First-principles data

HSE06 + SOC run on Cu2WTe4 (#121) finished: intrinsic a-axis thermopower at 600 K = 577 μV K⁻¹, intrinsic a-axis thermopower at 900 K = 411 μV K⁻¹, undoped c-axis Seebeck coefficient at 600 K = -106 μV K⁻¹, undoped c-axis Seebeck coefficient at 900 K = -130 μV K⁻¹
r2SCAN + SOC run on Zn2PdO4 (Imma) (remark: The undoped crystal's own electrons and holes change the coefficient by 10 μV/K or more up to 10¹⁸ per cm³ at 300 K, up to 10²⁰ at 600 K and up to 10²⁰ at 900 K, and the second set's often at heavier doping and lower temperature too. Those values, of which some even have their sign reversed, hang on the gap, and on giving electrons and holes the same relaxation time. r2SCAN usually makes a gap too narrow. HSE06 gives these bands a gap of 1.53 eV) finished: undoped c-axis Seebeck coefficient at 300 K = -377 μV K⁻¹, undoped c-axis Seebeck coefficient at 600 K = -234 μV K⁻¹, undoped c-axis Seebeck coefficient at 900 K = -179 μV K⁻¹
r2SCAN + SOC run on Zr2TiNi2Pd2As4 (#6) (remark: The undoped crystal's own electrons and holes change the coefficient by 10 μV/K or more up to 10²⁰ per cm³ at 300 K, up to 10²¹ at 600 K and up to 10²¹ at 900 K, and the second set's often at heavier doping and lower temperature too. Those values, of which some even have their sign reversed, hang on the overlap, and on giving electrons and holes the same relaxation time. r2SCAN can close a real gap. HSE06 gives these bands no gap) finished: S (undoped, 300 K) = -1 μV K⁻¹, S (undoped, 600 K) = -4 μV K⁻¹, S (undoped, 900 K) = -7 μV K⁻¹
r2SCAN + SOC run on Ge4TeSe3 (#160) (remark: The undoped crystal's own electrons and holes change the coefficient by 10 μV/K or more up to 10¹⁸ per cm³ at 300 K, up to 10¹⁹ at 600 K and up to 10²⁰ at 900 K, and the second set's often at heavier doping and lower temperature too. Those values hang on the gap, and on giving electrons and holes the same relaxation time. r2SCAN usually makes a gap too narrow. HSE06 gives these bands a gap of 0.21 eV) finished: intrinsic a-axis thermopower at 300 K = 55 μV K⁻¹, intrinsic a-axis thermopower at 600 K = 61 μV K⁻¹, intrinsic a-axis thermopower at 900 K = 56 μV K⁻¹, undoped c-axis Seebeck coefficient at 300 K = -169 μV K⁻¹, undoped c-axis Seebeck coefficient at 600 K = -136 μV K⁻¹, undoped c-axis Seebeck coefficient at 900 K = -107 μV K⁻¹